First-principles data

At the HSE06 + spin-orbit coupling level, conduction-band electrons in luzonite-type In<sub>3</sub>GaAs<sub>4</sub> in P-43m, no. 215 shows a (S²σ/τ)_max at T = 300 K of 0.68 ×10¹⁰ W/(m K² s), a (S²σ/τ)_max at T = 600 K of 1.9 ×10¹⁰ W/(m K² s) and a (S²σ/τ)_max at T = 900 K of 4.3 ×10¹⁰ W/(m K² s).
At the HSE06 + spin-orbit coupling level, holes in hexagonal SrIn<sub>2</sub> in P6<sub>3</sub>/mmc, no. 194 shows a (S²σ/τ)_max at T = 300 K of 1.7 ×10¹⁰ W/(m K² s), a (S²σ/τ)_max at T = 600 K of 6.4 ×10¹⁰ W/(m K² s) and a (S²σ/τ)_max at T = 900 K of 12 ×10¹⁰ W/(m K² s).